{"compound": "VGeP", "space_group": "No. 129", "system": "at the lattice parameters of TaGeP", "method": "r²SCAN", "lowest optical-branch frequency at the BZ center (negative for an imaginary mode) [cm⁻¹]": 77.79}
{"compound": "La₂YO₃", "space_group": "No. 164", "system": "biaxially strained by +2.4% in the (0001) plane, cell otherwise fixed", "method": "MACE-MPA-0 (machine-learned potential)", "lowest optical-branch frequency at the BZ center (negative for an imaginary mode) [cm⁻¹]": 86.23}
{"compound": "K₂HgSnSSe₃", "space_group": "No. 8", "method": "GGA-PBEsol", "lowest optical-branch frequency at the BZ center (negative for an imaginary mode) [cm⁻¹]": 40.09}
{"compound": "Zr3PdPt2Zn3In3", "space_group": "Imm2", "system": "at 5 GPa", "method": "PET-OMAD-S (machine-learned potential)", "lowest optical-branch frequency at the BZ center (negative for an imaginary mode) [cm⁻¹]": 17.49}
{"compound": "ZrMoZn₄", "space_group": "No. 216", "system": "biaxially strained by +1% in the (111) plane", "method": "GGA-PBEsol", "lowest optical-branch frequency at the BZ center (negative for an imaginary mode) [cm⁻¹]": 96.04}
{"compound": "CsRbLi₂Zn₂O₄", "space_group": "No. 21", "system": "under uniaxial strain of +2% in the [001] direction, other dimensions fixed", "method": "r²SCAN+D3(BJ)-ATM", "lowest optical-branch frequency at the BZ center (negative for an imaginary mode) [cm⁻¹]": 47.64, "relative permittivity εr (electronic contribution, averaged over directions)": 3.422, "long-wavelength index of refraction (isotropic average)": 1.850}
{"compound": "ScHf₂Rh₃", "space_group": "No. 123", "method": "PET-OMAD-S (machine-learned potential)", "remark": "doubtful: it relaxed to a cell whose proportions differ from the given one's by over 8%", "lowest optical-branch frequency at the BZ center (negative for an imaginary mode) [cm⁻¹]": 60.41}
{"compound": "Cd₃ZnSTe₃", "space_group": "No. 160", "method": "GGA-PBEsol", "lowest optical-branch frequency at the BZ center (negative for an imaginary mode) [cm⁻¹]": 24.41}
{"compound": "Pt₂B", "space_group": "No. 58", "method": "HSE", "lowest optical-branch frequency at the BZ center (negative for an imaginary mode) [cm⁻¹]": 72.10}
{"compound": "SnPb₅Se₆", "space_group": "No. 162", "method": "LDA", "lowest optical-branch frequency at the BZ center (negative for an imaginary mode) [cm⁻¹]": 19.34}
{"compound": "YSi₂TaO₈", "space_group": "No. 119", "method": "GGA-PBEsol", "lowest optical-branch frequency at the BZ center (negative for an imaginary mode) [cm⁻¹]": 114.8, "relative permittivity εr (electronic contribution, averaged over directions)": 4.181, "long-wavelength index of refraction (isotropic average)": 2.045, "linear birefringence (e-ray index minus o-ray index)": 0.083}
{"compound": "HfSe₂", "space_group": "No. 166", "method": "optB88-vdW", "lowest optical-branch frequency at the BZ center (negative for an imaginary mode) [cm⁻¹]": 89.58}
{"compound": "AgCuSb", "space_group": "F-43m", "system": "-3% biaxial strain in the (001) plane", "method": "BEEF-vdW", "lowest optical-branch frequency at the BZ center (negative for an imaginary mode) [cm⁻¹]": 85.27}
{"compound": "Sc₂AlN₃", "space_group": "No. 12", "system": "strained +2.25% in shear between [010] and [100]", "method": "r²SCAN", "lowest optical-branch frequency at the BZ center (negative for an imaginary mode) [cm⁻¹]": 52.52}
{"compound": "Ag₆N₂O₆SeS", "space_group": "No. 146", "method": "r²SCAN", "lowest optical-branch frequency at the BZ center (negative for an imaginary mode) [cm⁻¹]": 44.86, "relative permittivity εr (electronic contribution, averaged over directions)": 4.850, "long-wavelength index of refraction (isotropic average)": 2.202}
{"compound": "VCu", "space_group": "No. 123", "method": "PET-OMat-S (machine-learned potential)", "lowest optical-branch frequency at the BZ center (negative for an imaginary mode) [cm⁻¹]": 182.8}
{"compound": "HgCN₂", "space_group": "No. 14", "system": "under uniaxial strain of -2.4% in the [001] direction", "method": "rVV10", "lowest optical-branch frequency at the BZ center (negative for an imaginary mode) [cm⁻¹]": 29.81}
{"compound": "ZrInZn₂", "space_group": "No. 123", "method": "PET-OMAD-S (machine-learned potential)", "lowest optical-branch frequency at the BZ center (negative for an imaginary mode) [cm⁻¹]": 92.88}
{"compound": "HfPtS4", "space_group": "P-3m1", "system": "-1% biaxial strain in the (0001) plane", "method": "rVV10", "lowest optical-branch frequency at the BZ center (negative for an imaginary mode) [cm⁻¹]": 27.54}
{"compound": "N₂S₃O₂", "space_group": "No. 15", "method": "HSE06+D3(BJ)", "lowest optical-branch frequency at the BZ center (negative for an imaginary mode) [cm⁻¹]": 41.62}
{"compound": "In2Al3As2Sb3", "space_group": "Imm2", "system": "on the lattice of In2Ga3As2Sb3", "method": "PET-MAD-S 1.6 (machine-learned potential)", "lowest optical-branch frequency at the BZ center (negative for an imaginary mode) [cm⁻¹]": 37.83}
{"compound": "L10 VIr", "space_group": "No. 123", "method": "HSEsol", "lowest optical-branch frequency at the BZ center (negative for an imaginary mode) [cm⁻¹]": 185.9}
{"compound": "AgAlCl4", "space_group": "I-4", "method": "GGA-PBEsol", "lowest optical-branch frequency at the BZ center (negative for an imaginary mode) [cm⁻¹]": 33.45, "relative permittivity εr (electronic contribution, averaged over directions)": 2.850, "long-wavelength index of refraction (isotropic average)": 1.688, "linear birefringence (e-ray index minus o-ray index)": 0.025}
{"compound": "Ti₂WNi", "space_group": "No. 225", "system": "under uniaxial strain of +1.5% in the [001] direction, other dimensions fixed", "method": "GGA-PBEsol", "lowest optical-branch frequency at the BZ center (negative for an imaginary mode) [cm⁻¹]": 180.8}